Calculated properties

crystal & space group & system & functional & remark & result & expt. \\
\hline
tetragonal Ba₂CaGa₃Sn₄ & P4̄m2 & - & r2SCAN & - & hyperbolic bandwidth 0.00 eV; mean interband ε″ (800–2500 nm) 29 & - \\
rhombohedral tribarium diantimonide & R3̄c & - & r2SCAN+rVV10 & - & CBM effective mass 0.28 mₑ & - \\
hexagonal YRh₂Sn & P6₃/mmc & Rh(Y)⁰ center, 32-atom supercell, referenced to the pure elements & r2SCAN & - & energy of formation 2.94 eV & - \\
rhombohedral Rb₄La₃PaTe₈ & R3̄m & - & r2SCAN+rVV10 & - & magnetization M 0.00 μ_B/atom & - \\
monoclinic Ba₂Bi₂O₂S₃ & C2/m & (100) in-plane biaxial strain of -0.75% & r2SCAN & - & lowest Γ-point phonon frequency excluding acoustic modes (imaginary reported as negative) 45.03 cm⁻¹; ε∞ (isotropic average) 6.837; directionally averaged long-wavelength refractive index 2.615 & - \\
tetragonal Cs₂MnF₅ & P4/mmm & - & r2SCAN+U shifted to the HSE06 gap & - & energy at which direct absorption first reaches 1 per micrometre 6.39 eV; calculated energy difference ΔE (absorption onset minus band gap) 2.22 eV; energy at which direct absorption first reaches 10 per micrometre 6.87 eV; coefficient of direct absorption for 589 nm light 0.00 per μm; limiting efficiency of a 0.5-micrometre-thick solar cell based on the direct absorption spectrum 0.0 % & - \\
orthorhombic Pr₂SnS₅ & Pbam & - & r2SCAN & 4f levels left out & ΔE_hull 0.0 meV per atom; volumetric mass density 5.19 g/cm^3; SOC-corrected formation energy -1.683 eV/atom & density 5.382 g/cm³ (orthorhombic, from X-ray cell) \\
trigonal AgNbWO₆ & P3̄1c & - & r2SCAN & - & ΔE_hull 64 meV per atom; atomization energy per atom 5.94 eV/atom; volumetric mass density 6.74 g/cm^3; SOC-corrected formation energy -2.121 eV/atom & - \\